Computed values

tetragonal ZrTiAg in P4/nmm by r2SCAN => unit cell volume (6 atoms) 114.7 Å³
orthorhombic ZrO<sub>2</sub> in Pca2<sub>1</sub> by r2SCAN => unit cell volume 136.7 Å³, number of formula units Z 4
cubic NaAg<sub>3</sub>Li<sub>4</sub>S<sub>4</sub> in P-43m by LDA => unit cell volume 206.0 Å³, number of formula units Z 1
orthorhombic CdSnZnO<sub>3</sub> in Pmm2 by PBE => unit cell volume 212.5 Å³, number of atoms in the cell 12
monoclinic In<sub>5</sub>N<sub>2</sub>Sb<sub>2</sub>As in C2 by PET-MAD-S 1.6 (machine-learned potential) => unit cell volume (20 atoms) 485.6 Å³
trigonal Pd<sub>2</sub>CuSb in P3m1 by optB88-vdW => unit cell volume 69.99 Å³, number of formula units Z 1
trigonal Ga<sub>3</sub>N<sub>2</sub>P in P31m by HSE06 => unit cell volume (Z = 2) 168.1 Å³, volume per atom 14.01 Å³
orthorhombic Cd<sub>5</sub>SSe<sub>4</sub> in Imm2 by Stillinger-Weber (force field) => unit cell volume (20 atoms) 541.8 Å³